First-principles data

TaMn2B4 in Immm, neutral Ta vacancy, Ta-rich
functional: r2SCAN
formation enthalpy: 3.18 eV

orthorhombic SrNi$_{5}$P$_{3}$ in Cmcm, No. 63, neutral vacant strontium site, Sr-rich
functional: r2SCAN
formation enthalpy: 3.32 eV

monoclinic MgPbSSe in P2/m, No. 10, neutral vacant sulfur site, 32-atom cell, from the pure elements
functional: LAK
remark: doubtful: it includes the strain energy of another functional's geometry
formation enthalpy: 2.53 eV

rhombohedral BeCd$_{4}$SSe$_{4}$ in R3m, No. 160, neutral vacant selenium site (site 3 of 4), 40-atom cell, from the pure elements
functional: PBEsol
formation enthalpy: 2.55 eV

Ga2B4As3Sb3 in P3m1, neutral Ga vacancy (next to 3 As and 1 Sb), 36-atom cell, from the pure elements
functional: SevenNet-0 (machine-learned potential)
formation enthalpy: 0.83 eV

tetragonal TiTaIr$_{2}$ in P4/mmm, No. 123, neutral iridium-on-titanium antisite defect, 32-atom cell, from the pure elements
functional: PBEsol
remark: doubtful
formation enthalpy: 0.32 eV

tetragonal Sr$_{2}$Zn$_{3}$InAl$_{4}$ in P$\bar{4}$m2, No. 115, neutral vacant aluminum site (site 1 of 3), 30-atom cell, from the pure elements
functional: WC
remark: doubtful: it includes the strain energy of another functional's geometry
formation enthalpy: 1.79 eV

triclinic Cs$_{2}$LiNbS$_{4}$ in P$\bar{1}$, No. 2, neutral vacant cesium site, site 2i at 0.13 0.2 0.16, Cs-rich
functional: r²SCAN+rVV10
formation enthalpy: 4.67 eV

monoclinic Cd$_{4}$Zn$_{2}$S$_{5}$Te in Cm, No. 8, neutral tellurium-on-cadmium antisite defect (site 3 of 4), 24-atom cell, from the pure elements
functional: vdW-DF2
remark: doubtful: it includes the strain energy of another functional's geometry
formation enthalpy: 3.26 eV

Mn2GeI6 in P-31m, neutral Mn-on-I antisite, 27-atom cell, from the pure elements
functional: r²SCAN+rVV10
remark: not the ground state
formation enthalpy: 3.08 eV

monoclinic Sc$_{2}$In$_{3}$Ga$_{3}$N$_{8}$ in Cm, No. 8, neutral vacant nitrogen site (site 1 of 8), 32-atom cell, from the pure elements
functional: PBEsol
formation enthalpy: 2.19 eV

rhombohedral SrCaPI in R3m, No. 160, neutral vacant strontium site, 28-atom cell, from the pure elements
functional: r2SCAN
formation enthalpy: 5.02 eV